Formula; Symmetry; Functional; Result
Ba₂Au₃InAl₄; P-4m2, tetragonal; r²SCAN; "states at the Fermi level per eV per atom of its element (Ba 5d) 0.66; states at the Fermi level per eV per atom of its element (Au 5d) 0.087; states at the Fermi level per eV per atom of its element (In 5s) 0.038; states at the Fermi level per eV per atom of its element (In 5p) 0.28; states at the Fermi level per eV per atom of its element (Al 3p) 0.57"
Hf₂ZrNiPd₃As₄; Pm, monoclinic; r²SCAN; "states at the Fermi level per eV per atom of its element (Hf 5d) 0.16; states at the Fermi level per eV per atom of its element (Zr 4d) 0.23; states at the Fermi level per eV per atom of its element (Ni 3d) 0.13; states at the Fermi level per eV per atom of its element (Pd 4d) 0.060; states at the Fermi level per eV per atom of its element (As 4s) 0.004; states at the Fermi level per eV per atom of its element (As 4p) 0.056"
LaYPt₄; F-43m, cubic; r²SCAN; "states at the Fermi level per eV per atom of its element (La 5d) 0.23; states at the Fermi level per eV per atom of its element (La 4f) 0.058; states at the Fermi level per eV per atom of its element (Y 4d) 0.30; states at the Fermi level per eV per atom of its element (Pt 5d) 0.12"
Ba₂Tb₂Co₄O₁₁; P2, monoclinic; r2SCAN+U; "states at the Fermi level per eV per atom of its element (Ba 5d) 0.003; states at the Fermi level per eV per atom of its element (Tb 5d) 0.007; states at the Fermi level per eV per atom of its element (Co 3d) 0.15; states at the Fermi level per eV per atom of its element (O 2p) 0.075"